DFT results

crystal & space group & case & functional & remark & electron effective mass m* [m_0] \\
\hline
K$_{2}$Pt(NO$_{2}$)$_{3}$Cl$_{3}$ & P2$_{1}$/m, #11 & - & r2SCAN meta-GGA & - & 2.80 \\
In$_{3}$SbS$_{6}$ & P2$_{1}$/m, #11 & - & HSE06 with spin-orbit coupling where it matters, over all directions & - & 0.37 \\
La$_{4}$MgMo$_{2}$O$_{12}$ & P-1, #2 & - & r2SCAN+U & - & 4.30 \\
Cs$_{7}$NbIn$_{3}$As$_{5}$ & P-1, #2 & - & r2SCAN+rVV10 & - & 2.00 \\
anti-Ruddlesden-Popper Sr$_{4}$P$_{2}$O & I4/mmm, #139 & - & r2SCAN+rVV10 & - & 0.33 \\
monoclinic CBr$_{4}$ & C2/c, #15 & at p = 6 GPa & rVV10 & - & 1.52 \\
Li$_{2}$Nb$_{2}$FeRuPb$_{2}$ & P-4m2, #115 & m/n superlattice, m = 2, n = 2 & DFT (PBEsol) & doubtful & 0.43 \\
Mo$_{3}$SSe$_{5}$ & Cm, #8 & (001)-plane biaxial strain: +1.5% & rev-vdW-DF2 & doubtful & 0.64 \\
Mg$_{2}$Zn$_{5}$O$_{7}$ & R3m, #160 & - & DFT (PBEsol) & - & 0.20 \\
Ca$_{2}$AgO$_{3}$ & C2/m, #12 & - & r2SCAN meta-GGA & - & 0.42 \\
MgMnSe$_{2}$ & P-4m2, #115 & (001)-plane biaxial strain: +2% & AM05 & - & 1.98 \\
Li$_{4}$MgReO$_{6}$ & C2, #5 & - & r2SCAN meta-GGA & - & 4.80 \\
BaSrTlTaO$_{6}$ & F-43m, #216 & - & BEEF-vdW & - & 0.35 \\
KEr$_{2}$Cu$_{3}$Se$_{5}$ & Cmcm, #63 & - & r2SCAN meta-GGA & - & 0.49 \\
RaDyAgTe$_{3}$ & Cmcm, #63 & - & r2SCAN+rVV10 & - & 0.53 \\
NaZnInCl$_{4}$ & P2$_{1}$/m, #11 & - & r2SCAN+rVV10 & - & 1.10 \\